First-principles data

BaOsCoO6 (space group P312, no. 149) by GGA-PBEsol → unit cell volume 124.4 Å³, number of atoms in the cell 9
Sc4NiAlSi4 (space group Pmmn, no. 59) by r²SCAN → volume of the conventional unit cell (20 atoms) 342.6 Å³
NaMgBN2 (space group I-4m2, no. 119) by BLYP → unit cell volume (10 atoms) 153.4 Å³
Cd3SSe2 (space group P-3m1, no. 164) by GGA-PBEsol → conventional cell volume 129.1 Å³, number of atoms in the cell 6